formula  space group  method  log moment slope with log volume  hydrostatic bulk modulus [GPa]
NbCoRuIr  Pmmm, no. 47  r2SCAN  3.42  255
BaRhIrCu  R3m, no. 160  r2SCAN  1.73  80.7
VMn5Al4  P4/mmm, no. 123  r2SCAN  1.01  91.4
Mg4HfAu5  P4/mmm, no. 123  r2SCAN  -0.92  98.8
NiRhPdAl  F-43m  r2SCAN  1.09  200
Ba2CaTaO6  C2/m, no. 12  r2SCAN  0.31  114
Ti2W2Mn  I4/mmm, no. 139  r2SCAN  1.89  154
Pd2PtAu  R-3m, no. 166  r2SCAN  2.99  193
VPt3Zn2  P4/mmm, no. 123  r2SCAN  1.63  201
Ag2MnAlSe4  I-4, no. 82  r2SCAN+rVV10  0.51  58.9
Ca3Fe4Si4  I-43m, no. 217  r2SCAN  1.06  79.9
VCuAl2  P4/mmm  r2SCAN  3.06  125
Mn4N3  I4/mmm  r2SCAN  0.82  143
HfCr2  Fd-3m, no. 227  r2SCAN  4.46  61.7
Zr2Fe2Si2C  C2/m, no. 12  r2SCAN  1.27  166
VNiPt6  P4/mmm, no. 123  r2SCAN  2.05  249
Mn2Fe4Al2C  P4/mmm  r2SCAN  1.49  91.4
Ti4Fe3Rh  P4/mmm  r2SCAN  5.85  130
Fe3NiP4  Pm  r2SCAN  3.72  161
FeRh2Pt8  C2/m  r2SCAN  2.14  253
MgZr3Co8  R3m, no. 160  r2SCAN  1.78  152
Mn4Co3Rh  I4/mmm, no. 139  r2SCAN  0.33  194
Sr6Ga5  Immm, no. 71  r2SCAN  2.03  27.1
MnPt5Si  P4/mmm, no. 123  r2SCAN  0.33  222